Al3InP4 [P-4m2, #115] was studied in PET-OMAD-S (machine-learned potential), where its atomic volume equals 21.6 Å³ per atom.